Task: estimate the GGA-PBEsol result for HfTiVN3 (P3m1) (-0.8% biaxial strain in the (0001) plane).
Answer: cell volume per atom 10 Å3/atom